{"formula": "TlLaSiO4", "sg": "#19", "xc": "r²SCAN", "mass density [g/cm³]": 7.13, "formation energy with respect to competing phases [meV atom⁻¹]": 17, "atomisation energy per atom [eV atom⁻¹]": 6.03}
{"formula": "Mn2BPN4", "sg": "#82", "xc": "r²SCAN", "mass density [g/cm³]": 4.66, "formation energy with respect to competing phases [meV atom⁻¹]": 117, "atomisation energy per atom [eV atom⁻¹]": 5.13}